DFT results

CaCoFeF6 (P42nm) by HSE06 → calculated band gap 3.67 eV
Y2SiO5 (P21/c) by r2SCAN → VBM shift per unit temperature at 300 K excluding lattice expansion 0.53 meV/K, zero-point renormalization of the valence band maximum at fixed lattice parameters 399 meV, VBM renormalization at 300 K without thermal expansion 482 meV
Pr(NO3)3·6H2O (P-1) by r2SCAN+rVV10 (remark: 4f levels left out) → formation energy relative to the convex hull 0.0 meV/atom, ρ_calc 2.41 g/cc
NbTeS4 (P-1) by r2SCAN and r2SCAN+rVV10 → static dielectric constant 14.0
Ca2Cu15Zn2 (R-3m) by r2SCAN → real part ε_1 of the complex permittivity for 633 nm light -12, ε″(633 nm) 8.8
Hf4Rh7Sn6 (Im-3m) by r2SCAN → average volume per atom 18.1 Å3/atom
zinc-blende MgSe by a model fitted to full electron-phonon transport (PBEsol, on bands fitted to HSE06's) → n-type PF_max (averaged over directions, model fitted to full electron-phonon matrix elements) 3.4 μW/(cm K²)
CsHgTe2 (Cccm) by r2SCAN+rVV10 → V_zz(Cs) -5.36 ×10²¹ V/m², quadrupole asymmetry parameter for cesium 0.12, absolute value of eQV_zz/h at the cesium nucleus 0.444 MHz, max. NQR freq. (Cs) 0.095 MHz, V_zz(Te) 48.4 ×10²¹ V/m², quadrupole asymmetry parameter for tellurium 0.92
TiSiO4 (P21/c) by optPBE-vdW → calculated band gap 1.59 eV
Gd3Co3Ga (Cmcm) by r2SCAN → shear modulus 21.9 GPa, Young's modulus E 59.9 GPa, lateral contraction ratio ν 0.37, ρ_calc 8.64 g/cc, modulus of hydrostatic compression 74.1 GPa, universal elastic anisotropy index 0.60
NbNi2 (Immm) by TM → average DOS within approximately ±0.2 eV of the Fermi level 0.731 states/eV per atom, Fermi-surface average of v_F 3.775 10⁵ m/s
HfV5Mo6 (Immm) by r2SCAN → number of electrons in occupied 5d states per Hf atom 3.2, DOS-weighted average of E − E_F over occupied Hf 5d states -2.03 eV, number of electrons in occupied 3d states per V atom 3.8, DOS-weighted average of E − E_F over occupied V 3d states -1.54 eV, number of electrons in occupied 4d states per Mo atom 5.4, DOS-weighted average of E − E_F over occupied Mo 4d states -2.03 eV
a-(SiO2)0.542(BaO)0.328(Nb2O5)0.13 by r2SCAN with HSE06's shift (remark: a learned potential made the glass) → calculated Tauc gap energy E_T 4.726 eV, RI at 633 nm 1.721
Al2CS (P-4m2), interstitial S by HSE06 → (2+/+) CTL above the VBM 0.49 eV, (2+/+) CTL below the CBM 0.70 eV
TaWS2Se2 (P3m1), neutral Ta vacancy, 24-atom cell, from the pure elements by vdW-DF-C09 (remark: doubtful: it includes the strain energy of another functional's geometry) → formation energy 4.21 eV
C12H2AgBr2N4 (P-1) by r2SCAN+rVV10 → density-of-states mass of conduction electrons 3.0 m_e, N_C (300 K) 1.3e+20 cm^-3, energy of the next conduction band above the lowest one 2.16 eV, valence-band hole effective mass 2.1 m_e, valence band DOS mass 3.7 m_e, 300 K effective density of valence-band states N_V 1.8e+20 cm^-3